Calculated properties

Zn3Se2Te (Imm2)
functional: r2SCAN meta-GGA
unit cell volume (Z = 2): 295.0 Å³
volume per atom: 24.58 Å³

SnSi3Ge4 (I-42m)
functional: DFT (PBEsol)
cell volume V: 365.2 Å³
number of formula units Z: 2

Sr₃Sn₅ (P6̄2m)
functional: r2SCAN meta-GGA
cell volume: 261.9 Å³
number of atoms in the cell: 8

PbSi5N8 (I-4)
functional: PET-MAD-S 1.6 (machine-learned potential)
unit-cell volume: 298.9 Å³
number of atoms in the cell: 28

Zr₅Cd₄SnB₈ (P3m1)
functional: r2SCAN meta-GGA
unit-cell volume: 256.7 Å³
number of atoms in the cell: 18
volume per atom: 14.26 Å³

Mn₃Fe₂O₂F₈ (P2₁/c)
functional: r2SCAN+U
cell volume V (30 atoms): 366.9 Å³

Ba₂Sr₃Pd (Immm)
functional: HSE06 hybrid DFT
volume of the conventional unit cell: 623.3 Å³
number of formula units Z: 2

Y5CuIn4 (P4/mmm)
functional: r2SCAN meta-GGA
conventional cell volume (10 atoms): 253.4 Å³

Na₃ScCl₆ (R3)
functional: DFT (PBEsol)
conventional cell volume (hexagonal axes): 731.4 Å³
number of atoms in the cell: 30

Cs₆K₄Pd₃Pt₂C₁₀ (P1)
functional: r2SCAN meta-GGA
unit cell volume: 685.5 Å³
number of formula units Z: 1
volume per atom: 27.42 Å³

Ni2In2SnSb (P-4m2)
functional: RPBE
unit cell volume: 128.7 Å³
number of formula units Z: 1

CrTe₂ (Cmce)
functional: r2SCAN+rVV10
unit cell volume (12 atoms): 319.1 Å³
volume per atom: 26.59 Å³

V₂MoO₈ (Cm)
functional: r2SCAN+rVV10
unit-cell volume (Z = 2): 284.7 Å³

NbVB₂ (Pmc2₁)
functional: r2SCAN+SOC
cell volume V: 82.32 Å³
number of atoms in the cell: 8

TiPdSi (P6̄2m)
functional: MACE-MPA-0 (machine-learned potential)
unit-cell volume: 133.7 Å³
number of atoms in the cell: 9

BeAl (P6̄m2)
functional: MACE-MPA-0 (machine-learned potential)
volume of the conventional unit cell: 24.65 Å³
number of atoms in the cell: 2
volume per atom: 12.33 Å³